First-principles data

r2SCAN+rVV10 gives In6Ga2SeS7 (R3m, No. 160) a magnetic moment per atom of 0.0 μ_B/atom. r2SCAN+rVV10 predicts that Y4NiTe2Se (P2/m, No. 10) has a density of states at the Fermi level of 0.51 per eV per atom.